{"formula": "AgCd8", "sg": "I4/mmm", "xc": "r²SCAN", "unit cell volume [Å³]": 376.6, "number of formula units Z": 2}
{"formula": "Ga2Al2P3Bi", "sg": "P3m1", "xc": "GFN1-xTB (tight binding)", "unit cell volume (8 atoms) [Å³]": 200.4}
{"formula": "Ca3Mg5Si8O24", "sg": "P1", "xc": "r²SCAN", "unit cell volume (Z = 1) [Å³]": 436.4}
{"formula": "SbAs3Te6", "sg": "P21/m", "xc": "r2SCAN+rVV10", "unit cell volume [Å³]": 626.0, "number of atoms in the cell": 20}
{"formula": "ZrSe2", "sg": "P63mc", "xc": "DFT-LDA", "unit cell volume (Z = 2) [Å³]": 143.8}
{"formula": "VNi8", "sg": "I4/mmm", "xc": "GGA-PBE", "unit cell volume [Å³]": 198.0, "number of formula units Z": 2}
{"formula": "InTiI4", "sg": "C2/m", "xc": "r2SCAN+U+rVV10", "unit cell volume [Å³]": 455.6, "number of formula units Z": 2}
{"formula": "ordered CaGa2Se1.5S2.5", "sg": "Pm", "xc": "r²SCAN", "unit cell volume [Å³]": 328.0, "number of atoms in the cell": 14, "volume per atom [Å³]": 23.43}
{"formula": "ScMgZn2", "sg": "Fm-3m", "xc": "r²SCAN", "unit cell volume (16 atoms) [Å³]": 278.9}
{"formula": "Mg3Pd3Ga2", "sg": "Cmcm", "xc": "r²SCAN", "unit cell volume [Å³]": 544.9, "number of atoms in the cell": 32}
{"formula": "KTlB2Cl8", "sg": "R-3", "xc": "r2SCAN+rVV10", "unit cell volume (hexagonal axes) [Å³]": 900.7, "number of atoms in the cell": 36, "volume per atom [Å³]": 25.02}
{"formula": "VMoF8", "sg": "C2/m", "xc": "HSE06+D3", "unit cell volume (Z = 2) [Å³]": 252.2, "volume per atom [Å³]": 12.61}
{"formula": "Cu3Mn(BrO3)6", "sg": "P-1", "xc": "r²SCAN", "unit cell volume [Å³]": 393.4, "number of atoms in the cell": 28}
{"formula": "La3Mg2Au3Al", "sg": "Amm2", "xc": "r²SCAN", "unit cell volume (Z = 2) [Å³]": 444.8}
{"formula": "Ti4TaCrB4", "sg": "P3m1", "xc": "HSE", "remark": "doubtful", "unit cell volume [Å³]": 135.9, "number of atoms in the cell": 10, "volume per atom [Å³]": 13.59}
{"formula": "Ba3V2O8", "sg": "C2/m", "xc": "GGA-PBEsol", "remark": "doubtful: it relaxed to a cell whose proportions differ from the given one's by over 8%", "unit cell volume [Å³]": 402.1, "number of atoms in the cell": 26}
{"formula": "Ni3Si4", "sg": "R-3m", "xc": "GGA-PBEsol", "unit cell volume (hexagonal axes) [Å³]": 266.7, "number of formula units Z": 3, "volume per atom [Å³]": 12.70}
{"formula": "VMoSi4", "sg": "Cmme", "xc": "GGA-PBEsol", "unit cell volume (24 atoms) [Å³]": 309.8}
{"formula": "MgTiAu4", "sg": "Cmmm", "xc": "r²SCAN", "unit cell volume [Å³]": 204.3, "number of formula units Z": 2}
{"formula": "TaAs", "sg": "I41md", "xc": "r²SCAN", "unit cell volume [Å³]": 138.7, "number of atoms in the cell": 8}
{"formula": "Zr2PdN", "sg": "Cmcm", "xc": "r²SCAN", "unit cell volume [Å³]": 247.4, "number of atoms in the cell": 16, "volume per atom [Å³]": 15.46}
{"formula": "In7GaGeSe7", "sg": "P3m1", "xc": "vdW-DF-C09", "unit cell volume [Å³]": 447.8, "number of atoms in the cell": 16}
{"formula": "huntite-type TbCr3(BO3)4", "xc": "r2SCAN+U", "unit cell volume (hexagonal axes, Z = 3) [Å³]": 582.6, "volume per atom [Å³]": 9.710}
{"formula": "Sr3NpO6", "sg": "R-3", "xc": "r²SCAN", "unit cell volume (hexagonal axes) [Å³]": 1040, "number of atoms in the cell": 60}
{"formula": "Lu2O(SeO3)2", "sg": "P42/ncm", "xc": "HSE", "unit cell volume (44 atoms) [Å³]": 560.6, "volume per atom [Å³]": 12.74}
{"formula": "NiAl3", "sg": "P-6m2", "xc": "MACE-MPA-0 (machine-learned potential)", "unit cell volume (4 atoms) [Å³]": 57.75}
{"formula": "GaAl2BN4", "sg": "P2/m", "xc": "HSE", "unit cell volume [Å³]": 64.93, "number of atoms in the cell": 8}
{"formula": "BaAlB4O8(OH)·H2O", "sg": "C2/c", "xc": "r²SCAN", "unit cell volume (Z = 8) [Å³]": 1617}
{"formula": "Ga3AsP2O12", "sg": "C2", "xc": "r²SCAN", "unit cell volume [Å³]": 473.1, "number of formula units Z": 2, "volume per atom [Å³]": 13.14}
{"formula": "LiTlBi2", "sg": "P4/mmm", "xc": "r2SCAN+rVV10", "unit cell volume [Å³]": 108.7, "number of atoms in the cell": 4, "volume per atom [Å³]": 27.18}
{"formula": "Hf2Zn3Al3", "sg": "Pmmm", "xc": "GGA-PBEsol", "unit cell volume [Å³]": 128.3, "number of formula units Z": 1}
{"formula": "CoNiSi4", "sg": "C2/m", "xc": "GFN1-xTB (tight binding)", "unit cell volume [Å³]": 170.1, "number of formula units Z": 2}